{"formula": "alpha-Hf", "xc": "WC", "unit cell volume [Å³]": 43.54, "number of atoms in the cell": 2}
{"formula": "W6PtRh", "sg": "P4/mmm", "xc": "GGA-PBEsol", "unit cell volume [Å³]": 122.4, "number of formula units Z": 1}